First-principles data

| compound | space group | functional | result | experiment |
|---|---|---|---|---|
| paramontroseite VO2 | Pnma | r2SCAN+U | energy above hull (E_hull) 81 meV per atom; density of states at the Fermi energy 0.07 per eV per atom; unenhanced Sommerfeld coefficient γ 0.51 mJ/(mol K²); ρ_calc 4.30 g/cc | density 4 g/cm³ (paramontroseite, orthorhombic) |
| Y6InGe2Te3 | C2/m | r2SCAN+rVV10 | energy above hull (E_hull) 73 meV per atom; atomization energy per atom 4.97 eV per atom; density of states at the Fermi energy 0.32 per eV per atom; unenhanced Sommerfeld coefficient γ 9.0 mJ/(mol K²); ρ_calc 5.79 g/cc; SOC-corrected formation energy -1.274 eV per atom | - |
| TiCuGa | Imma | r2SCAN | energy above hull (E_hull) 0.0 meV per atom; atomization energy per atom 4.18 eV per atom; density of states at the Fermi energy 0.48 per eV per atom; unenhanced Sommerfeld coefficient γ 3.39 mJ/(mol K²); ρ_calc 7.04 g/cc | - |
| Ni5RhZn4 | P4/mmm | r2SCAN | energy above hull (E_hull) 61 meV per atom; atomization energy per atom 3.65 eV per atom; density of states at the Fermi energy 0.44 per eV per atom; unenhanced Sommerfeld coefficient γ 10.4 mJ/(mol K²); ρ_calc 9.30 g/cc | - |
| Ca5GeSi2 | I4/mcm | r2SCAN | energy above hull (E_hull) 0.0 meV per atom; atomization energy per atom 3.59 eV per atom; density of states at the Fermi energy 0.23 per eV per atom; unenhanced Sommerfeld coefficient γ 4.32 mJ/(mol K²); ρ_calc 2.52 g/cc | - |
| Ca4PuS5 | I4/mmm | r2SCAN | energy above hull (E_hull) 22 meV per atom; atomization energy per atom 5.02 eV per atom; density of states at the Fermi energy 0.17 per eV per atom; unenhanced Sommerfeld coefficient γ 3.9 mJ/(mol K²); ρ_calc 4.06 g/cc; SOC-corrected formation energy -2.361 eV per atom | - |
| YScMg | Cmcm | r2SCAN | energy above hull (E_hull) 35 meV per atom; atomization energy per atom 3.33 eV per atom; density of states at the Fermi energy 0.81 per eV per atom; unenhanced Sommerfeld coefficient γ 5.70 mJ/(mol K²); ρ_calc 3.27 g/cc | - |
| Ti3Pt4Zn2 | C2/m | r2SCAN | energy above hull (E_hull) 83 meV per atom; atomization energy per atom 5.22 eV per atom; density of states at the Fermi energy 0.72 per eV per atom; unenhanced Sommerfeld coefficient γ 15.30 mJ/(mol K²); ρ_calc 12.44 g/cc; SOC-corrected formation energy -0.791 eV per atom | - |
| Sc2MgPd4Al | R-3m | r2SCAN | energy above hull (E_hull) 0.0 meV per atom; atomization energy per atom 4.62 eV per atom; density of states at the Fermi energy 0.52 per eV per atom; unenhanced Sommerfeld coefficient γ 9.68 mJ/(mol K²); ρ_calc 7.18 g/cc | - |
| Y4Mg3Ga | P4/mmm | r2SCAN | energy above hull (E_hull) 30 meV per atom; atomization energy per atom 3.31 eV per atom; density of states at the Fermi energy 0.69 per eV per atom; unenhanced Sommerfeld coefficient γ 12.96 mJ/(mol K²); ρ_calc 3.93 g/cc | - |
| YPd3Al2 | P6_3/mmc | r2SCAN | energy above hull (E_hull) 0.0 meV per atom; atomization energy per atom 4.90 eV per atom; density of states at the Fermi energy 0.37 per eV per atom; unenhanced Sommerfeld coefficient γ 5.22 mJ/(mol K²); ρ_calc 7.45 g/cc | - |
| PdVS2 | R3m | r2SCAN | energy above hull (E_hull) 146 meV per atom; atomization energy per atom 4.45 eV per atom; density of states at the Fermi energy 0.50 per eV per atom; unenhanced Sommerfeld coefficient γ 4.72 mJ/(mol K²); ρ_calc 5.87 g/cc | - |